TaO$_2$F (P4/mmm, No. 123)
functional: SevenNet-l3i5 (machine-learned potential)
conventional cell volume (4 atoms): 62.16 Å³
volume per atom: 15.54 Å³

HfNbC$_2$ (R$\bar{3}$m, No. 166)
functional: MACE-MPA-0 (machine-learned potential)
conventional cell volume (hexagonal axes): 142.9 Å³
number of atoms in the cell: 12
volume per atom: 11.91 Å³

RbTlCuBr$_4$ (P2$_1$, No. 4)
functional: r2SCAN+U+rVV10
conventional cell volume (Z = 2): 438.8 Å³

Cd$_3$Zn$_2$Se$_2$Te$_3$ (Imm2, No. 44)
functional: Stillinger-Weber (force field)
conventional cell volume: 581.9 Å³
number of formula units Z: 2

chalcopyrite ZnGeSb2 (I-42d)
functional: DFT-r2SCAN
conventional cell volume: 455.4 Å³
number of formula units Z: 4
volume per atom: 28.46 Å³

AlRh$_2$V$_3$O$_{12}$ (C2/m, No. 12)
functional: DFT-r2SCAN
conventional cell volume: 833.0 Å³
number of atoms in the cell: 72

ThZr2O6 (Pmmn)
functional: DFT-r2SCAN
conventional cell volume: 223.9 Å³
number of formula units Z: 2

AlSb (F-43m)
functional: DFT-HSE06
conventional cell volume (Z = 4): 234.9 Å³

FeNi$_{14}$Ru (Amm2, No. 38)
functional: DFT-r2SCAN
conventional cell volume: 348.5 Å³
number of formula units Z: 2
volume per atom: 10.89 Å³

LiAgGa$_2$ (Fm$\bar{3}$m, No. 225)
functional: DFT-PBEsol
conventional cell volume (16 atoms): 251.6 Å³

TlTiF5 (Imma)
functional: DFT-r2SCAN
conventional cell volume (28 atoms): 453.9 Å³

tetragonal Sr$_3$Ru$_2$O$_7$
functional: DFT-HSE06
conventional cell volume: 310.8 Å³
number of formula units Z: 2
volume per atom: 12.95 Å³

CrAsO$_4$ (I4$_1$md, No. 109)
functional: DFT-HSE06
conventional cell volume (Z = 4): 227.8 Å³

LaPdGa3Ge (I4mm)
functional: DFT-r2SCAN
conventional cell volume: 484.6 Å³
number of formula units Z: 4
volume per atom: 20.19 Å³

K2NiF4-type Rb2ZnF4 (I4/mmm)
functional: r2SCAN+rVV10
conventional cell volume: 228.5 Å³
number of atoms in the cell: 14

CsNa2P (Fm-3m)
functional: PBEsol+D3
conventional cell volume (16 atoms): 420.3 Å³

ordered ZnS$_{0.75}$Se$_{0.25}$ (P3m1, No. 156)
functional: MACE-MPA-0 (machine-learned potential)
conventional cell volume (16 atoms): 337.3 Å³

Ni$_5$Si (Cmmm, No. 65)
functional: DFT-PBEsol
conventional cell volume: 124.7 Å³
number of atoms in the cell: 12

Mg$_2$Cd$_4$S$_5$Te (Cm, No. 8)
functional: PET-OMAD-S (machine-learned potential)
conventional cell volume: 612.0 Å³
number of atoms in the cell: 24

Hf3Zr4Sc5Co2Bi4 (Amm2)
functional: r2SCAN+rVV10
conventional cell volume: 778.5 Å³
number of formula units Z: 2

Cs$_4$PdPb$_4$ (P4$_2$/n, No. 86)
functional: DFT-r2SCAN
conventional cell volume (Z = 2): 823.0 Å³

WS$_3$ (Imma, No. 74)
functional: PET-OMAD-S (machine-learned potential)
conventional cell volume (16 atoms): 301.4 Å³
volume per atom: 18.84 Å³

Ta$_2$NbSi$_3$C$_6$ (P3m1, No. 156)
functional: r2SCAN-L
conventional cell volume: 147.7 Å³
number of formula units Z: 1

ScPd$_2$In$_2$ (P$\bar{3}$m1, No. 164)
functional: revTPSS
conventional cell volume (5 atoms): 98.06 Å³